| compound | symmetry | case | method | remark | result |
|---|---|---|---|---|---|
| Sm2Zn(SO4)2(TeO3)2 | P-1 | - | DFT (r2SCAN) | - | electron effective mass at 5° from [111̄] 1.3 mₑ; electron effective mass at 24° from [11̄1] 4.7 mₑ; electron effective mass at 3° from [11̄1̄] 14 mₑ |
| Ba3Sr5Ti8O24 | P4/mmm | - | B3LYP | - | computed band-gap energy 3.52 eV |
| monoclinic HfIn intermetallic | C2/m | - | DFT (r2SCAN) | - | ω_p 4.53 eV; v_F,rms 5.88 ×10⁵ m/s; resistivity–mean free path product (ρλ) 15.1 ×10⁻¹⁶ Ω m²; ħω_p,min 3.49 eV; largest principal plasma frequency 4.99 eV; ρ_0λ along the best axis 13.0 ×10⁻¹⁶ Ω m² |
| tetragonal PbTiO3 | P4mm | - | hybrid DFT (HSE06) | - | computed E_g^dir 3.98 eV; computed band gap including spin-orbit coupling 3.04 eV |
| Pnma Ru₄Si₃ (001) grown on I4̄2d MgGeP₂ (110) | - | - | r2SCAN+rVV10 | this method failed a lab check: work of separation | work of separation 2.70 J m-2 |
| Cr2N | P-31m | - | BLYP | - | m_spin(Cr) 1.23 μB |
| C15H12N2O3 | P21 | - | r2SCAN+rVV10 | - | hydrostatic pressure coefficient of the energy gap -54.8 meV/GPa; computed band gap volume deformation potential 0.60 eV; computed a_V (lowest direct gap) 0.57 eV; incompressibility K 10.9 GPa |
| orthorhombic barium silver scandium sulfide BaAgScS₃ | Pnma | manganese substituting for scandium | r2SCAN with HSE06 band edges | - | trap level E_t − E_v (0/−) 0.52 eV; trap depth E_c − E_t (0/−) 1.36 eV |
| rhombohedral ordered InSe₀.₅S₀.₅ | R3m | - | r2SCAN+rVV10 | - | shear elastic modulus 16 GPa; Young's modulus E 41 GPa |
| orthorhombic ZnGaON | Pca2₁ | carbon substituting for oxygen | r2SCAN with HSE06 band edges | - | spectral width of the emission at T = 300 K (e⁻ capture, initial q = +1) 0.41 eV |
| Ti2Fe2Rh2InAl | P-4m2 | - | DFT (r2SCAN) | - | Ti-3d N(E_F) per eV per Ti atom 0.33; Fe-3d N(E_F) per eV per Fe atom 0.50; Rh-4d N(E_F) per eV per Rh atom 0.25; In-5s N(E_F) per eV per In atom 0.012; In-5p N(E_F) per eV per In atom 0.15; Al-3p N(E_F) per eV per Al atom 0.20 |
| Sr2Ca3Sb3 | P63/mcm | - | r2SCAN+rVV10 | - | net spin moment μ_S from a spin-orbit calculation 0.86 μB per formula unit |
| orthorhombic cesium potassium cobalt fluoride Cs₂KCoF₆ | Immm | - | r2SCAN+U | - | Weiss temperature θ_W -1.3 K |
| cubic Mn₄Ru₈SbAs₃ | Pm3̄m | - | AM05 | - | magnetization M 0.99 μ_B/atom |
| rhombohedral CuGePS | R3m | +2.25% shear, axes [11̄00] and [112̄0] | hybrid DFT (HSE06) | - | lowest zone-centre optic mode frequency (negative when imaginary) 76.41 cm-1 |
| VZn8 | I4/mmm | - | DFT (r2SCAN) | - | magnetization M 0.00 μ_B/atom |